r2SCAN meta-GGA gives BaTi3Nb4O17 (Cmcm) an electron effective mass for density of states calculations of 4.5 m_0, a NC (300 K) of 2.4e+20 per cm³, a gap to the next-higher conduction band of 0.00 eV, an effective mass of a hole (m*h) of 3.6 m_0, a density of states effective mass of holes of 4.5 m_0 and a hole effective density of states (Nv) at 300 K of 2.4e+20 per cm³.
r2SCAN meta-GGA gives BaZr2F10 (C2/c) an electron effective mass m* of 4.10 m_0.
r2SCAN meta-GGA predicts that RbPb2BiO4 (C2) has a Vzz(Rb) of 5.70 ×10²¹ V/m², an EFG asymmetry (Rb) of 0.55, a Rb quadrupolar coupling magnitude of 18.4 MHz, a maximum rubidium nuclear quadrupole resonance (NQR) frequency of 9.66 MHz, a Vzz(Bi) of -72.9 ×10²¹ V/m² and an EFG asymmetry (Bi) of 0.53.
r2SCAN+rVV10 predicts that C9H10BrNO4S (P-1) has a shear modulus μ of 4.5 GPa, a Young modulus of 12.0 GPa, a Poisson's ratio of 0.34, a crystal density of 1.88 g/cm³, a bulk modulus B of 11.8 GPa and a Ranganathan–Ostoja-Starzewski anisotropy index of 8.0.
r2SCAN+rVV10 predicts that BiCoS (P213) has a mean atomic volume of 17.4 Å³/atom.
r2SCAN+U+rVV10 gives CuMnBr3 (P2_1/m) an electron effective mass for density of states calculations of 0.34 m_0, a NC (300 K) of 5e+18 per cm³, an E(next same-spin CB) − E(lowest CB) of 0.20 eV, an effective mass of a hole (m*h) of 5.0 m_0, a density of states effective mass of holes of 7.9 m_0 and a hole effective density of states (Nv) at 300 K of 5.5e+20 per cm³.
r2SCANh gives TiTeO4 (Pna21) (remark: without LO-TO splitting) a highest phonon wavenumber at q = 0 (without LO–TO splitting) of 857 cm^-1.
r2SCAN + SOC predicts that holes in BiSe2 (C2/m) (remark: The undoped crystal's own electrons and holes change the coefficient by 10 μV/K or more up to 10¹⁸ per cm³ at 600 K and up to 10¹⁹ at 900 K, and the second set's often at heavier doping and lower temperature too. Those values hang on the gap, and on giving electrons and holes the same relaxation time. r2SCAN usually makes a gap too narrow. HSE06 gives these bands a gap of 0.70 eV) has a maximum power factor per unit relaxation time (PF/τ) at 300 K of 11 ×10¹⁰ W/(m K² s), a maximum power factor per unit relaxation time (PF/τ) at 600 K of 32 ×10¹⁰ W/(m K² s) and a maximum power factor per unit relaxation time (PF/τ) at 900 K of 50 ×10¹⁰ W/(m K² s).